First-principles data

[SOGGA] TiV2CrN4 [Imma, orthorhombic], ordering with Imma symmetry, 46% of pairs unlike (remark: doubtful: it includes the strain energy of another functional's geometry): energy relative to the P2/m order = 0.536 meV/atom